According to HSE06, Pt on Si's site next to interstitial Si in diamond cubic Si in Fd-3m (remark: Pt_Si–Si_i(0) has rearranged away from the named sites; shallow levels aren't counted) has a lowest stable charge state q$_{min}$ of 0 e. According to HSE06, P on Ge's site in alpha-quartz GeO2 in P3121 (remark: the host may rearrange around P_Ge(-1); shallow levels aren't counted) has a lowest stable charge state q$_{min}$ of -1 e. At the HSE06 level, a S-for-O substitution in c-indium(III) oxide (remark: shallow levels aren't counted) shows a lowest stable charge state q$_{min}$ of 0 e. According to HSE06, a vacancy–Al defect pair ($\mathrm{Vac_{Zn}}$–$\mathrm{Al_{Zn}}$) in IGZO in No. 10 (an ordered alloy) (remark: shallow levels aren't counted) has a lowest stable charge state q$_{min}$ of -1 e. According to HSE06, Mg on Si's site next to interstitial C in 4H-SiC in P63mc (remark: Mg_Si–C_i can rearrange into a lower defect; shallow levels aren't counted) has a lowest stable charge state q$_{min}$ of -2 e.